DFT results

formula; space group; method; result
NiPo; P63/mmc; GGA-PBEsol; volume of the unit cell (4 atoms) 78.34 Å³
V3Cu; Cmmm, no. 65; GGA-PBEsol; "volume of the unit cell 100.0 Å³; number of formula units Z 2"
La2CoNiTe6; R-3; GGA-PBE; "volume of the unit cell (hexagonal axes) 790.8 Å³; number of formula units Z 3"
Co2Pt2Ni3; I4/mmm, no. 139; GGA-PBEsol; "volume of the unit cell (Z = 2) 166.7 Å³; volume per atom 11.90 Å³"